DFT results

compound, symmetry, functional, remark, total spin moment per formula unit [μB]
Y2RuRhB4 (yttrium ruthenium rhodium boride), "P2_1/m, #11", DFT-PBE, -, 0.00
AlGd2SbO7, "Imma, #74", DFT (r2SCAN), -, 0.00
CsBiMoSe5 (cesium bismuth molybdenum selenide), "P2_1, #4", DFT (r2SCAN), -, 0.00
V3CrC2N2, "P-6m2, #187", DFT (LDA), -, 0.00
Nb2CoB2 (niobium cobalt boride), "Immm, #71", DFT (r2SCAN), -, 0.00
FeTaO4, I41md, r²SCAN+U, -, 0.00
CaC2-type KO2, -, r²SCAN0, in its own antiferromagnetic order, 0.00
ZnCN2, "R-3m, #166", r²SCAN+rVV10, -, 0.00
La16Ti15ReGe16 (lanthanum titanium rhenium germanide), "I-42m, #121", DFT (r2SCAN), the magnetic order is undecided, 0.00
La2IrCu3 intermetallic, "R-3m, #166", DFT (r2SCAN), -, 0.00
NaCu2F8 (sodium copper fluoride), "C2/m, #12", DFT (r2SCAN), -, 1.00
CuSc7Zr8N16, P-3m1, DFT (r2SCAN), -, 0.00
CaZnSnN2 (calcium zinc tin nitride), "Pnma, #62", DFT (r2SCAN), -, 0.00
ErNb, P-6m2, r²SCAN+D3(BJ), another spin order may be lower, 2.82
MgCdCo2F8 (magnesium cadmium cobalt fluoride), "Cmmm, #65", r²SCAN+U, -, 0.00
NaCe4N5 (sodium cerium nitride), "C2/m, #12", DFT (r2SCAN), -, 1.86
TiOHCl, "Pmm2, #25", BLYP, another spin order may be lower, 1.60
Li2Co3NbO8, P4332, r²SCAN+rVV10, -, 0.00
Rb2NiTiS4 (rubidium nickel titanium sulfide), "P-1, #2", r²SCAN+rVV10, -, 0.00
W4Zn3, Fmmm, DFT (r2SCAN), -, 0.00
LaOs2P2, I4/mmm, DFT-PBE, -, 0.00
LaFe3O6, C2/m, r²SCAN+U, -, 0.00
Nb3Co intermetallic, "P4/mmm, #123", v2-sregTM, another spin order may be lower, 1.16
chalcopyrite CdSiAs2, I-42d, r²SCAN+rVV10, -, 0.00